compound; space group; theory; result
Y3NTe3; P2_1/c, no. 14; HSE06 + spin-orbit coupling; undoped Seebeck coefficient (900 K) 421 μV/K
CuSc2SeS3; R-3m, no. 166; r²SCAN; "interband ε2 (0.5 eV) 31; interband ε2 (0.75 eV) 12; interband ε2 (1 eV) 4.3; interband ε2 (1.25 eV) 0.95; interband ε2 (1.5 eV) 1.3; interband ε2 (2 eV) 1.1"